BiSb3Te6 (R3m), n-type conduction by HSE06 + SOC -> Seebeck coefficient α for a doping density of 1e+20/cm³ at 900 K -110 uV/K
orthorhombic YInO3, valence-band holes by r2SCAN + SOC -> Seebeck coefficient α for a doping density of 1e+18/cm³ at 900 K 759 uV/K, Seebeck coefficient α for a doping density of 1e+19/cm³ at 900 K 561 uV/K, Seebeck coefficient α for a doping density of 1e+20/cm³ at 900 K 366 uV/K, Seebeck coefficient α for a doping density of 1e+21/cm³ at 900 K 190 uV/K